First-principles data

B₂C₂La [P4/mbm, tetragonal] was studied in PET-MAD-S 1.6 (machine-learned potential), where its unit-cell volume (Z = 2) equals 116.2 Å³.
HfTi2N3 [C2/m] was studied in WC, where its unit-cell volume equals 244.8 Å³ and its number of formula units Z equals 4.
PtRhTiZn [I4̄m2, tetragonal] was studied in DFT-PBEsol, where its unit-cell volume equals 112.4 Å³ and its number of atoms in the cell equals 8.
Within DFT-PBEsol, Nb5Ge [Cmmm] is found to have a unit-cell volume (Z = 2) of 204.1 Å³.
BaLi2Al [Cmcm] was studied in BEEF-vdW, where its unit-cell volume equals 458.0 Å³ and its number of atoms in the cell equals 16.
CoGa₂Ta [Cmcm, orthorhombic] was studied in DFT-r2SCAN, where its unit-cell volume equals 224.2 Å³ and its number of formula units Z equals 4.
BiCa₂CdP [Cmc2₁, orthorhombic] was studied in DFT-r2SCAN, where its unit-cell volume (20 atoms) equals 543.2 Å³.
Within r2SCAN+D3(BJ), HfSe₆Ta₂ [C2/m, monoclinic] is found to have a unit-cell volume of 412.8 Å³ and a number of formula units Z of 2.
AgTi [P4/mmm, tetragonal] was studied in DFT-HSE06, where its unit-cell volume (2 atoms) equals 33.82 Å³.
As₃GaIn₄Sb₂ [R3m, rhombohedral] was studied in HSEsol, where its unit-cell volume (hexagonal axes) equals 867.9 Å³ and its number of atoms in the cell equals 30.
Within rev-vdW-DF2, MoReTe₄ [P6̄m2, hexagonal] is found to have a unit-cell volume (Z = 1) of 152.9 Å³.
Within N12, β-Ca₃N₂ is found to have a unit-cell volume (hexagonal axes) of 529.6 Å³ and a number of formula units Z of 6.